DFT results

1. Na3Sc2RuO6 (C2/m): DFT-r2SCAN magnetisation 0.086 T
2. scandium digermanide (ScGe2) (Cmcm), +2.4% uniaxial strain along [001]: DFT (LDA) lowest optical phonon at the zone centre (negative if imaginary) 87.55 cm⁻¹
3. WSnS2Te2 (C2): DFT-PBEsol lowest optical phonon at the zone centre (negative if imaginary) 22.75 cm⁻¹
4. La6YS8 (I4/mmm), neutral S vacancy (5-fold site), 30-atom cell, from the pure elements: BEEF-vdW (remark: doubtful: it includes the strain energy of another functional's geometry) formation energy 4.93 eV
5. RbK2Ag3Sb2 (R-3m), Au replacing Ag (Au_Ag), 1 in 12: DFT-r2SCAN substitution energy -0.39 eV
6. La2IrSn4 (Amm2), Ir-193 Mossbauer data: DFT-r2SCAN isomer shift against Ir metal (Ir) -0.40 mm/s
7. Zn3HgS2Se2 (C2): DFT-PBEsol (remark: doubtful) static dielectric constant 12.2
8. amorphous Sc2O3, interstitial O, mean over sites, Fermi level at the valence band's top, against O2 molecules: DFT-HSE06 (remark: this method failed its lab check; a learned potential made the glass) formation energy (charge +1) -0.36 eV, formation energy (charge 0) 0.53 eV, formation energy (charge -1) 2.90 eV, formation energy (charge -2) 4.32 eV
9. Ta14AuS2 (R-3): DFT-r2SCAN shear modulus 96.9 GPa, Young's modulus 253 GPa, Poisson ratio 0.30, density 15.8 g/cm³, hydrostatic bulk modulus 214 GPa, universal anisotropy index 0.11
10. Tl2MnCrBr6 (I4/m): r2SCAN+U+rVV10 energy above hull 33 meV/atom, density 5.76 g/cm³, formation energy with spin-orbit coupling -0.989 eV/atom
11. Sc6C3S (P21/m): DFT-r2SCAN mean Bader charge (Sc) 1.52 e, mean Bader charge (C) -2.29 e, mean Bader charge (S) -1.60 e
12. Cu2Mg7O9 (P-1): DFT-r2SCAN mean spins with what they induce (Cu) 0.89 μB